DFT results

According to r2SCAN, BiLaRh4 in #216 has an interband contribution to ε_2 at 3 eV of 13 and an interband contribution to ε_2 at 5 eV of 10.
According to r2SCAN, Al2Mg3N4 in #15 has an E_f of -1.1 eV per atom.
According to TM, Se4Sn2TaTe2 in #156 (remark: doubtful: it includes the strain energy of another functional's geometry) has an E_f of -0.3 eV per atom.
According to r2SCAN, the B_{Al}-C_{N} associate in wurtzite aluminium nitride in #186 (remark: B_Al–C_N(+3) has rearranged away from the named sites) has a metastable transition level (4+/3+) above E_v of -0.30 eV.
At the r²SCAN+rVV10, corrected for spin-orbit coupling level, Ba2NiWO6 in Fm-3m shows an E_f of -2.7 eV per atom.
According to r2SCAN, HfScZn6 in #38 has a bulk modulus B of 101 GPa.
At the HSE06 level, C16H18O2 in #15 shows a calculated minimum vertical gap between the valence and conduction bands of 4.56 eV and a calculated band gap with SOC of 4.54 eV.
According to evGW0@r²SCAN, Ba3SSe2 in P-3m1 has a calculated smallest valence-to-conduction band gap at the same k-point of 3.760 eV.
At the r²SCAN+rVV10 level, an orthorhombic strontium pyroniobate (010)/tetragonal copper gallium diselenide (110) stack shows a W_sep of 0.797 J/m^2, a shortest nearest-neighbour distance across the interface of 1.95 Å and a potential step due to the interface dipole of -1.17 eV.
According to r2SCAN, K3Tl2AcO6 in C2/m has a hole effective mass along the b axis of 2.3 m_e, a valence-band hole effective mass at an angle of 5° to c of 3.4 m_e and a m_h at 5° to the (100) plane normal of 16 m_e.
According to r²SCAN with HSE06 band edges, a Zr_{Y} center in InS6ScY2 in #146 (on the 3a site, fractional coordinates 0, 0, 0) (remark: further charges may be stable) has a number of unpaired electrons in the +1 charge state of 0.00 and a number of unpaired electrons in the 0 charge state of 1.
According to HSE06 with spin–orbit coupling, hole carriers in AgInTe2 (silver indium ditelluride) in #115 has a maximum power factor divided by relaxation time at 300 K of 4.8 ×10¹⁰ W/(m K² s), a maximum power factor divided by relaxation time at 600 K of 17 ×10¹⁰ W/(m K² s) and a maximum power factor divided by relaxation time at 900 K of 37 ×10¹⁰ W/(m K² s).
According to the bands' velocities (r²SCAN, with PBEsol's spin-orbit correction), CHfZr in #12 has an unscreened free-carrier plasma energy (r2SCAN meta-GGA, any SOC correction included) of 3.85 eV.
According to HSE06, ClHI2K2O6 in #29 has a calculated band gap of 4.3 eV.
According to PBEsol, Al5Ir3Pt2 in #123 (under biaxial strain of -2% in the (001) plane) has a DOS near E_F (about ±0.2 eV) of 0.254 states/eV per atom, an E_strain of 9.598 meV per atom and an average in-plane stress (tensile positive) of -5.402 GPa.
According to HSE06+D3, Ge2H2Cl4 in P21/c has an electron band mass of 2.23 m_e.
At the r2SCAN level, F2I2Rb2Sr in #139 shows a hole conductivity effective mass (directional harmonic mean) of 1.157 m_e, a polycrystalline shear modulus in the Voigt-Reuss-Hill approximation of 12.67 GPa, a VRH-averaged elastic modulus E of 31.28 GPa, an elastic stiffness constant C11 of 51.90 GPa and an elastic stiffness constant C12 of 21.49 GPa.
According to r²SCAN+rVV10, NaRbTe3V in #63 has a mean atoms-in-molecules (AIM) basin volume for Rb of 32.8 Å³, a mean atoms-in-molecules (AIM) basin volume for Na of 10.2 Å³, a mean atoms-in-molecules (AIM) basin volume for V of 12.5 Å³ and a mean atoms-in-molecules (AIM) basin volume for Te of 53.2 Å³.
According to r²SCAN+rVV10 with HSE06 band edges, the vanadium disulfide/single-layer palladium diselenide junction (remark: this method failed a lab check: a barrier's change between two contacts, against spectra) has an electron Schottky barrier of 1.62 eV and a hole Schottky barrier of 0.625 eV.
According to r2SCAN, ScMg2Ga6 in P6/mmm has a plasma frequency ω_p of 6.66 eV, a Fermi velocity v_F (rms) of 9.66 ×10⁵ m/s, a λ × ρ_0 of 11.5 ×10⁻¹⁶ Ω m², a lowest plasma frequency ω_p of 6.54 eV, a largest principal plasma frequency of 6.89 eV and a ρλ product along the best axis of 10.7 ×10⁻¹⁶ Ω m².
At the r²SCAN+rVV10 level, the (210) facet of Sb (elemental antimony) in #221 (outermost layer half a layer of Sb, subsurface Sb) shows a tensile surface stress τ averaged over in-plane directions of 0.1 N/m.
At the HSE06 level, C10H10AuCl5N2 in #72 shows a calculated band gap of 2.7 eV.
At the r²SCAN with spin–orbit coupling level, Ga2Ni9Ru in #123 shows a magneto-crystalline anisotropy energy density K_MCA of 0.32 MJ/m³, a MCA energy of 0.045 meV per magnetic atom, an anisotropy field of 1.5 T, a magnetic hardness parameter √(K/(μ₀M_s²)) of 1.20, an upper bound on (BH)_max of 55 kJ/m³ and a spin-only magnetisation of 0.53 T.
According to r²SCAN+U, BaFeO6Ru in #149 has a ⟨q_Bader⟩(Ba) of 1.72 e, a ⟨q_Bader⟩(Fe) of 1.93 e, a ⟨q_Bader⟩(Ru) of 2.34 e and a ⟨q_Bader⟩(O) of -1.00 e.
According to r2SCAN, RuIn3 in P42/mnm has a ρ_calc of 8.22 g/cm3, an energy above the lowest-energy combination of other phases of -241 meV per atom and a cohesive energy E_c of 3.62 eV per atom.
At the r2SCAN level, C2Pr2Re in #62 shows a Pr 5d partial density of states at the Fermi level per eV per Pr atom of 0.48, a Re 5d partial density of states at the Fermi level per eV per Re atom of 0.48 and a C 2p partial density of states at the Fermi level per eV per C atom of 0.12.
According to r²SCAN with HSE06 band edges, a Cl_{O} center in Mg2O8Ti3 in #186 (6c (0.16, 0.84, 0.27)) (remark: further charges may be stable) has a ZPL position for hole capture by a center of charge 0 of 3.59 eV, a relaxation energy for hole capture in charge state 0 of 0.73 eV, an average phonon energy for hole capture in charge state 0 of 75 meV, a lower bound to the Huang-Rhys S factor for hole capture at a centre in charge state 0 of 9.7, a crossing-point barrier for nonradiative multiphonon hole capture by the center in charge state 0 of 2.79 eV and an emission peak energy for radiative hole capture in charge state 0 of 2.86 eV.
According to r²SCAN with HSE06 band edges, a Nb_{Si} center in AsP3Si2Zn2 in #5 has a number of unpaired electrons in the +1 charge state of 0.00, a number of unpaired electrons in the 0 charge state of 1 and a number of unpaired electrons in the -1 charge state of 2.
At the r2SCAN level, Li4Pu3Se8U in #166 shows a minimum Li–Se interatomic distance of 2.88 Å, a minimum Pu–Se interatomic distance of 2.92 Å and a minimum U–Se interatomic distance of 2.92 Å.
At the DD-RSH-CAM level, Ag on Ga's site in chalcopyrite AgGaS2 in I-42d (remark: further charges may be stable) shows a luminescence band width at 300 K for capture of a hole by the defect with charge -2 of 0.24 eV.
At the HSE06 with spin–orbit coupling level, Se3SiTl2 in #2 shows an intrinsic Seebeck coefficient at 900 K of -96 uV/K.
At the r2SCAN level, AlO7SbSr3 in #107 shows an energy separation between the two highest valence bands of 0.73 eV.